Within HSE06 + SOC, holes in K₂U₂O₇ (potassium diuranate) (space group P2₁/c, #14) is found to have a thermopower at room temperature for a doping level of 1e+18 cm⁻³ of 646 uV/K, a thermopower at room temperature for a doping level of 1e+19 cm⁻³ of 448 uV/K, a thermopower at room temperature for a doping level of 1e+20 cm⁻³ of 254 uV/K and a thermopower at room temperature for a doping level of 1e+21 cm⁻³ of 89 uV/K.
Within r2SCAN, SrCaGa₄O₈ (space group Imm2, #44) is found to have a formation energy from the elements of -2.4 eV per atom.
Within r2SCAN with HSE06 band edges, Zr on Lu's site in Lu2SiO5 (space group P21/c) (site 4e at 0.36 0.14 0.01) is found to have a ZPL (h⁺ capture at q = 0) of 5.08 eV, a Franck–Condon relaxation energy on hole trapping by the 0 charge state of 1.08 eV, a mean energy of the phonons coupled to hole capture by a centre of charge 0 of 71 meV, a lower-bound estimate of the Huang–Rhys parameter S for hole trapping in charge state 0 of 15.2, a classical nonradiative hole-trapping barrier (defect charge 0 before capture) of 3.69 eV and a luminescence peak if a centre of charge 0 captures a hole radiatively of 4.00 eV.
ternary skutterudite Co₂Sn₃Se₃ was studied in r2SCAN, where its linear pressure coefficient of Eg equals 21.4 meV/GPa, its calculated V(dE_g/dV) equals -1.94 eV, its calculated rate of change of the minimum vertical gap with the natural logarithm of volume equals -2.11 eV and its B equals 90.6 GPa.
Tl₂Pd₃(P₂O₇)₂ (space group Imma, #74) was studied in r2SCAN, where its electron effective mass me* along the a direction equals 1.0 m_e, its electron effective mass along b equals 1.8 m_e and its electron mass parallel to the c-axis equals 16 m_e.
MgNiIrIn (space group F-43m) was studied in r2SCAN, where its indium 5p occupation number per atom equals 2.7 and its normalized first moment of the occupied In 5p projected density of states about EF equals -3.86 eV.
The point defect S_As in Ga₅As₃S₃ (space group Pmm2, #25) (growth environment most conducive to this defect, lattice site 1c (0.5, 0, 0.26)) was studied in r2SCAN with HSE06 band edges, where its formation energy at the VBM for charge state +1 equals -0.33 eV, its formation energy at the VBM for charge state 0 equals 1.36 eV and its formation energy at the VBM for charge state -1 equals 3.11 eV.
Within PBEsol, Au₃AgIn₃Sb₂ (space group I4̄m2, #119) is found to have a formation energy from the elements of -0.1 eV per atom.